DFT results

With r2SCAN, we obtain for α″-Fe8N a vibrational entropy (50 K) of 8.1 J/(mol K), a vibrational entropy (100 K) of 47.7 J/(mol K), a vibrational entropy (200 K) of 141.3 J/(mol K), a vibrational entropy (298 K) of 214.2 J/(mol K), a vibrational entropy (600 K) of 359.1 J/(mol K) and a vibrational entropy (1000 K) of 470.7 J/(mol K). With r2SCAN, we obtain for Na4Ga3Ge3O12Cl [#218] a vibrational entropy (50 K) of 44 J/(mol K), a vibrational entropy (100 K) of 147 J/(mol K), a vibrational entropy (200 K) of 345 J/(mol K), a vibrational entropy (298 K) of 504 J/(mol K), a vibrational entropy (600 K) of 846 J/(mol K) and a vibrational entropy (1000 K) of 1122 J/(mol K). Calculations on CuSe2O5 [#15] with r2SCAN+rVV10 yield a vibrational entropy (50 K) of 19.2 J/(mol K), a vibrational entropy (100 K) of 54.4 J/(mol K), a vibrational entropy (200 K) of 121.6 J/(mol K), a vibrational entropy (298 K) of 176.8 J/(mol K), a vibrational entropy (600 K) of 295.2 J/(mol K) and a vibrational entropy (1000 K) of 392.0 J/(mol K). Calculations on KSbO3-type Bi3Ru3O11 with r2SCAN yield a vibrational entropy (50 K) of 44 J/(mol K), a vibrational entropy (100 K) of 114 J/(mol K), a vibrational entropy (200 K) of 253 J/(mol K), a vibrational entropy (298 K) of 374 J/(mol K), a vibrational entropy (600 K) of 631 J/(mol K) and a vibrational entropy (1000 K) of 838 J/(mol K). Calculations on LiCaUF8 [#82] with r2SCAN+U yield a vibrational entropy (50 K) of 26 J/(mol K), a vibrational entropy (100 K) of 78 J/(mol K), a vibrational entropy (200 K) of 186 J/(mol K), a vibrational entropy (298 K) of 273 J/(mol K), a vibrational entropy (600 K) of 448 J/(mol K) and a vibrational entropy (1000 K) of 584 J/(mol K). Calculations on NiAl2GeO6 [#146] with r2SCAN+U yield a vibrational entropy (50 K) of 2 J/(mol K), a vibrational entropy (100 K) of 17 J/(mol K), a vibrational entropy (200 K) of 70 J/(mol K), a vibrational entropy (298 K) of 127 J/(mol K), a vibrational entropy (600 K) of 268 J/(mol K) and a vibrational entropy (1000 K) of 387 J/(mol K). With r2SCAN, we obtain for Ag3P2O7 [Imma] a vibrational entropy (50 K) of 47 J/(mol K), a vibrational entropy (100 K) of 110 J/(mol K), a vibrational entropy (200 K) of 211 J/(mol K), a vibrational entropy (298 K) of 289 J/(mol K), a vibrational entropy (600 K) of 458 J/(mol K) and a vibrational entropy (1000 K) of 600 J/(mol K). Calculations on Fe(IO3)3 [#173] with r2SCAN yield a vibrational entropy (50 K) of 34 J/(mol K), a vibrational entropy (100 K) of 96 J/(mol K), a vibrational entropy (200 K) of 211 J/(mol K), a vibrational entropy (298 K) of 303 J/(mol K), a vibrational entropy (600 K) of 497 J/(mol K) and a vibrational entropy (1000 K) of 654 J/(mol K). Calculations on MnZrS3 [#11] with r2SCAN yield a vibrational entropy (50 K) of 8.5 J/(mol K), a vibrational entropy (100 K) of 37.0 J/(mol K), a vibrational entropy (200 K) of 95.0 J/(mol K), a vibrational entropy (298 K) of 138.5 J/(mol K), a vibrational entropy (600 K) of 221.0 J/(mol K) and a vibrational entropy (1000 K) of 284.0 J/(mol K). With r2SCAN+U+rVV10, we obtain for MnHfBr6 [P-31c] a vibrational entropy (50 K) of 65.6 J/(mol K), a vibrational entropy (100 K) of 153.6 J/(mol K), a vibrational entropy (200 K) of 272.8 J/(mol K), a vibrational entropy (298 K) of 348.8 J/(mol K), a vibrational entropy (600 K) of 485.6 J/(mol K) and a vibrational entropy (1000 K) of 587.2 J/(mol K). Calculations on RbMnO4 [#62] with r2SCAN yield a vibrational entropy (50 K) of 35.4 J/(mol K), a vibrational entropy (100 K) of 76.8 J/(mol K), a vibrational entropy (200 K) of 133.8 J/(mol K), a vibrational entropy (298 K) of 175.2 J/(mol K), a vibrational entropy (600 K) of 261.6 J/(mol K) and a vibrational entropy (1000 K) of 332.4 J/(mol K). Calculations on Mg3MoN3 [#63] with r2SCAN yield a vibrational entropy (50 K) of 4.2 J/(mol K), a vibrational entropy (100 K) of 21.7 J/(mol K), a vibrational entropy (200 K) of 74.2 J/(mol K), a vibrational entropy (298 K) of 121.8 J/(mol K), a vibrational entropy (600 K) of 226.8 J/(mol K) and a vibrational entropy (1000 K) of 312.2 J/(mol K).